formula, symmetry, theory, result
La2Co12As7, "P-6, no. 174", r²SCAN, unit-cell volume (21 atoms) 294.4 Å³; volume per atom 14.02 Å³
NaCuMnTe2, "P3m1, no. 156", r2SCAN+rVV10, volume of the unit cell 124.3 Å³; number of atoms in the cell 5
In2Ga3As3S3, "Pmm2, no. 25", r²SCAN, unit cell volume 273.9 Å³; number of formula units Z 1
VRh, "P2/m, no. 10", r2SCAN+rVV10, conventional cell volume (Z = 3) 79.68 Å³
ThRhC2, "Amm2, no. 38", r²SCAN, unit-cell volume 116.3 Å³; number of atoms in the cell 8
HfMoSe2Te2, "P-3m1, no. 164", rVV10, unit cell volume 155.6 Å³; number of formula units Z 1
TaNbWC3, "I4mm, no. 107", r²SCAN, unit cell volume 131.3 Å³; number of formula units Z 2
BaBe3O4, P-62c, GGA-PBE, unit cell volume (16 atoms) 176.1 Å³
TaAu2, "I4/mmm, no. 139", r²SCAN, unit cell volume 103.7 Å³; number of atoms in the cell 6; volume per atom 17.29 Å³
WCo2Cu, I4/mmm, HSE, cell volume 92.42 Å³; number of formula units Z 2
silicon carbide (SiC), "R-3m, no. 166", r²SCAN, unit cell volume (hexagonal axes) 627.6 Å³; number of formula units Z 30; volume per atom 10.46 Å³
B3P2As, Pmm2, GFN1-xTB (tight binding), conventional cell volume (Z = 2) 148.0 Å³
BaAlSi, "P-6m2, no. 187", r²SCAN, unit-cell volume (Z = 1) 83.52 Å³
CuGa3P2Se2, "P-4m2, no. 115", WC, unit cell volume (Z = 1) 170.7 Å³
ordered YSe0.5S0.5, "P4/mmm, no. 123", LDA, cell volume (4 atoms) 84.98 Å³
Na4AgInH8, "Cmmm, no. 65", PET-OMAD-S (machine-learned potential), conventional cell volume 401.8 Å³; number of atoms in the cell 28